DFT-r2SCAN run on Ir7WN16 in P1 finished: unit cell volume (24 atoms) = 222.5 Å³, volume per atom = 9.270 Å³
DFT-r2SCAN run on Ba2Mg17 in R-3m finished: unit cell volume (hexagonal axes) = 1518 Å³, number of atoms in the cell = 57, volume per atom = 26.64 Å³
DFT-PBEsol run on Ba6IrO in P-31m finished: unit cell volume (8 atoms) = 355.9 Å³
DFT-PBEsol run on La4Ag2PbGa in R-3m finished: unit cell volume (hexagonal axes) = 657.8 Å³, number of atoms in the cell = 24
DFT-r2SCAN run on Sc3Zn2In in P4/mmm finished: unit cell volume (Z = 1) = 118.7 Å³
DFT-r2SCAN run on Ge2ON2 in Cmc21 finished: unit cell volume (Z = 4) = 276.0 Å³
vdW-DF-cx run on Lu5Ge3 in P6_3/mcm finished: unit cell volume = 356.0 Å³, number of atoms in the cell = 16
r2SCAN+rVV10 run on Pd2In3 in P-3m1 finished: unit cell volume = 98.35 Å³, number of atoms in the cell = 5, volume per atom = 19.67 Å³
r2SCAN+rVV10 run on Rb4CaBr6 in R-3c finished: unit cell volume (hexagonal axes) = 2410 Å³, number of formula units Z = 6
DFT-PBEsol run on GeSiO4 in C2 finished: unit cell volume (24 atoms) = 376.3 Å³
DFT-PBEsol run on RbInPo in P2_1/m finished: unit cell volume = 244.6 Å³, number of atoms in the cell = 6, volume per atom = 40.77 Å³
MACE-MPA-0 (machine-learned potential) run on BaAl2PbSi in P3m1 finished: unit cell volume (Z = 1) = 138.3 Å³, volume per atom = 27.67 Å³